At the r²SCAN with HSE06 band edges level, V_O in triclinic Ba3Si2B6O16 (P-1) (site 2i at 0.37 0.95 0.2, in the growth that favours it most) (remark: further charges may be stable) shows a defect formation energy at the valence band maximum (q = +2) of -5.16 eV, a defect formation energy at the valence band maximum (q = +1) of -1.29 eV and a defect formation energy at the valence band maximum (q = 0) of 1.81 eV.

According to DFT (r2SCAN), rhombohedral ordered AuIn0.5Al0.5 (R-3m) has a Vzz(In) of -6.81 ×10²¹ V/m², an In quadrupolar asymmetry parameter ηQ of 0.00, an In quadrupolar coupling constant CQ (absolute value) of 127 MHz, a max. NQR freq. (In) of 21.2 MHz, a Vzz(Al) of -1.81 ×10²¹ V/m² and an Al quadrupolar asymmetry parameter ηQ of 0.00.

At the r²SCAN, harmonic level, Sn4WO11 (P-1) shows a lowest zone-center optical phonon frequency from r2SCAN (imaginary modes shown as negative) of 61 cm⁻¹, a largest vibrational wavenumber at the Brillouin-zone centre (r2SCAN, LO shift omitted) of 943 cm⁻¹, an ω_min at cell-doubling q-points (r2SCAN, negative if imaginary) of 31 cm⁻¹, a largest imaginary phonon frequency (r2SCAN, given as negative, 0 if none) of 0 cm⁻¹, an upper limit of the r2SCAN phonon spectrum of 961 cm⁻¹ and an average phonon frequency (r2SCAN) of 393 cm⁻¹.

At the hybrid DFT (HSE06) level, tetragonal Hf2TiCN2 (I4/mmm) (remark: doubtful: it includes the strain energy of another functional's geometry) shows a formation enthalpy of -1.58 eV atom⁻¹.

At the r²SCAN+U+rVV10 level, Cs3W2NCl10 (I4/mmm) shows a mn* parallel to the (001) plane of 1.6 m0.

At the hybrid DFT (HSE06) level, trigonal ordered W0.5Mo0.5Co4Al (P3m1) (remark: doubtful) shows a formation enthalpy of -0.07 eV atom⁻¹.

At the DFT (r2SCAN) level, orthorhombic Zr3RhS (Cmcm) shows a R(450 nm) of 42 %, a R(550 nm) of 54 %, a R(633 nm) of 56 % and a R(650 nm) of 57 %.

According to r²SCAN+U, monoclinic Ni2F5 (C2/m) has a partial DOS of Ni 3d states at EF per eV and Ni atom of 0.22 and a partial DOS of F 2p states at EF per eV and F atom of 0.12.